Formula & Symmetry & Method & Remark & Result \\
\hline
Sc$_{2}$CuN & P4/nmm, no. 129 & r2SCAN & - & cell volume 113.3 Å³; number of atoms in the cell 8 \\
FeCoMn$_{2}$ & Fm-3m, no. 225 & PBEsol & - & cell volume V 173.5 Å³; number of atoms in the cell 16 \\
Rb$_{2}$PtSe$_{2}$ & Immm, no. 71 & HSE06 & - & volume of the conventional unit cell 297.8 Å³; number of atoms in the cell 10; volume per atom 29.78 Å³ \\
wurtzite BP & P63mc & LDA & - & volume of the unit cell 45.35 Å³; number of formula units Z 2 \\
AuGaO$_{2}$ & R-3m, no. 166 & PBEsol & - & unit cell volume (hexagonal axes) 143.8 Å³; number of atoms in the cell 12; volume per atom 11.98 Å³ \\
beta-TaNO & P2$_{1}$/c, no. 14 & SevenNet-0 (machine-learned potential) & - & conventional cell volume 131.0 Å³; number of formula units Z 4 \\
CoPt$_{4}$Ni & P4/mmm, no. 123 & EAM (force field) & - & cell volume 81.13 Å³; number of formula units Z 1; volume per atom 13.52 Å³ \\
L12 Fe$_{3}$Ga & - & r2SCAN & - & unit-cell volume (4 atoms) 48.28 Å³ \\
Ti4Ga2S & C2/m & r2SCAN & - & cell volume 224.4 Å³; number of formula units Z 2; volume per atom 16.03 Å³ \\
LaCoSbS & R-3m, no. 166 & PBEsol & - & unit cell volume (hexagonal axes) 562.8 Å³; number of atoms in the cell 24 \\
ZrSnS$_{2}$Se$_{2}$ & C2/m, no. 12 & LDA & - & conventional cell volume (12 atoms) 281.5 Å³; volume per atom 23.46 Å³ \\
Cs$_{3}$HBr$_{2}$ & P-6m2, no. 187 & PET-MAD-S 1.6 (machine-learned potential) & - & conventional cell volume 261.0 Å³; number of atoms in the cell 6 \\
NiAs-type MgSe & P63/mmc & revTPSS & - & unit-cell volume 82.57 Å³; number of atoms in the cell 4 \\
LiAsO3 & Pnna & r²SCANh & - & cell volume (20 atoms) 176.8 Å³; volume per atom 8.840 Å³ \\
TiOs$_{2}$Si$_{2}$ & I4/mmm, no. 139 & PBE & - & cell volume V 155.1 Å³; number of formula units Z 2; volume per atom 15.51 Å³ \\
B2S3 & Cmc21 & PBEsol & - & unit cell volume (Z = 4) 278.1 Å³ \\
Rb$_{2}$PtC$_{2}$ & P-3m1, no. 164 & r2SCAN & - & unit cell volume 131.6 Å³; number of atoms in the cell 5 \\
PbSi2CGe2 & Imm2 & PBE & - & volume of the conventional unit cell (Z = 2) 266.8 Å³ \\
TaAu$_{5}$ & C2/m, no. 12 & CHGNet 0.3.0 (machine-learned potential) & doubtful: it relaxed to a cell whose proportions differ from the given one's by over 8% & volume of the conventional unit cell 217.6 Å³; number of atoms in the cell 12; volume per atom 18.14 Å³ \\
CaYCo$_{2}$Al$_{4}$ & P2$_{1}$/m, no. 11 & r2SCAN & - & unit-cell volume 288.2 Å³; number of atoms in the cell 16 \\
CeCoSiH & P4/nmm, no. 129 & r2SCAN & - & volume of the conventional unit cell (8 atoms) 117.1 Å³ \\
Mn$_{3}$Rh$_{4}$Zn & Pmmm, no. 47 & r2SCAN & - & unit-cell volume 109.8 Å³; number of atoms in the cell 8; volume per atom 13.73 Å³ \\
Np$_{2}$NSb & R-3m, no. 166 & PBEsol & - & cell volume (hexagonal axes, 12 atoms) 229.7 Å³ \\
ScBr$_{3}$ & R-3, no. 148 & r²SCAN+rVV10 & - & unit-cell volume (hexagonal axes, 24 atoms) 718.1 Å³ \\